DFT results

DFT (r2SCAN) predicts that Bi$_4$O$_{12}$STe in No. 21 has a volume of the conventional unit cell of 504.7 Å³ and a number of formula units Z of 2.

r2SCAN+rVV10 predicts that AgAs$_2$CuNa$_4$ in No. 12 has a conventional cell volume of 338.7 Å³, a number of formula units Z of 2 and a volume per atom of 21.17 Å³.

r2SCAN+rVV10 gives CsBiTe2 in P63/mmc a volume of the conventional unit cell (Z = 2) of 322.3 Å³.

r2SCANh predicts that AsK$_3$Se$_{11}$Ta$_2$ in No. 9 has a volume of the conventional unit cell of 1965 Å³, a number of atoms in the cell of 68 and a volume per atom of 28.89 Å³.

DFT (r2SCAN) gives BMn$_2$Pd$_6$ in No. 123 a conventional cell volume (9 atoms) of 130.3 Å³ and a volume per atom of 14.48 Å³.

r2SCANh gives Cd$_2$HfO$_4$ in No. 12 a unit cell volume (Z = 2) of 188.8 Å³ and a volume per atom of 13.49 Å³.

r2SCAN+rVV10 predicts that GePbSeTe in No. 31 has a unit-cell volume (Z = 2) of 225.0 Å³.

hybrid DFT (HSE06) gives Ba$_2$CaO$_4$Sr in No. 123 a cell volume (8 atoms) of 149.2 Å³ and a volume per atom of 18.65 Å³.

r2SCAN+rVV10 gives BGeO$_5$P in No. 15 a cell volume V of 825.6 Å³ and a number of atoms in the cell of 64.

DFT (LDA) gives AlAs$_5$In$_4$ in No. 119 a unit cell volume of 527.6 Å³ and a number of atoms in the cell of 20.

HSE06+D3 predicts that Sr6Pb2TeBr14 in Cm has a cell volume V of 1374 Å³, a number of atoms in the cell of 46 and a volume per atom of 29.86 Å³.

PET-OMAD-S (machine-learned potential) gives As$_6$Ga$_5$In in No. 25 a cell volume (Z = 1) of 283.0 Å³.